- Sn2Ge7Si (Cm, monoclinic): r2SCAN+SOC volume of the conventional unit cell 494.6 Å³, number of formula units Z 2
- ZrSi (P63/mmc, hexagonal): PBE+D2 cell volume (Z = 2) 95.06 Å³, volume per atom 23.77 Å³
- Cd3MnS4 (Amm2, orthorhombic): PET-OMat-S (machine-learned potential) unit cell volume 400.6 Å³, number of atoms in the cell 16
- WC-type NbN (P-6m2, hexagonal): revPBE unit-cell volume 22.10 Å³, number of atoms in the cell 2
- CsAgRuBr5Cl (P1, triclinic): PET-OMat-S (machine-learned potential) volume of the unit cell (Z = 1) 342.0 Å³
- Na2Ti6O13 (C2/m, monoclinic): HSE06 conventional cell volume 509.0 Å³, number of atoms in the cell 42
- Mg2Sn (P-62m, hexagonal): PET-MAD-S 1.6 (machine-learned potential) volume of the unit cell (Z = 2) 137.7 Å³
- AgThNTe (P4/nmm): r²SCAN cell volume V 177.4 Å³, number of formula units Z 2
- La2S2Te (Fmmm): PBEsol cell volume (20 atoms) 579.6 Å³
- NaCl-type ScBi: PBEsol volume of the unit cell (8 atoms) 209.2 Å³, volume per atom 26.15 Å³
- ScAl2B5As8 (Cm, monoclinic): r²SCAN cell volume V (32 atoms) 551.4 Å³
- CsCuF6 (R-3, rhombohedral): HSE06 unit cell volume (hexagonal axes, Z = 3) 432.5 Å³, volume per atom 18.02 Å³
- alpha-SnO (P4/nmm): PBE+D3(BJ) cell volume (Z = 2) 69.23 Å³
- SiGe5P8 (Pm, monoclinic): PBEsol cell volume (14 atoms) 311.0 Å³
- Sn3SSeTe (P3m1): MACE-MPA-0 (machine-learned potential) unit cell volume 170.4 Å³, number of atoms in the cell 6
- 1T-HfSe2 (P-3m1, trigonal): LDA volume of the conventional unit cell (3 atoms) 69.76 Å³
- TiGe (P63/mmc): MACE-MPA-0 (machine-learned potential) unit-cell volume 86.71 Å³, number of formula units Z 2
- Ca4PSbBr2 (P2/m, monoclinic): mBEEF unit cell volume 244.6 Å³, number of formula units Z 1
- ThMnNi4 (Cmmm, orthorhombic): r²SCAN volume of the unit cell (12 atoms) 173.8 Å³
- K3SbO3 (R3m): r2SCAN+rVV10 unit cell volume (hexagonal axes) 420.8 Å³, number of atoms in the cell 21, volume per atom 20.04 Å³
- HfZr4Zn5 (P4/mmm, tetragonal): PBEsol volume of the conventional unit cell (10 atoms) 177.3 Å³
- BaAlGaO4 (P1, triclinic): SevenNet-0 (machine-learned potential) unit-cell volume 223.8 Å³, number of formula units Z 2, volume per atom 15.99 Å³
- BaCo2B2 (I4/mmm, tetragonal): r²SCAN unit-cell volume (Z = 2) 149.3 Å³
- CuAgCdSnS4 (I-4, tetragonal): MACE-MPA-0 (machine-learned potential) conventional cell volume (16 atoms) 375.0 Å³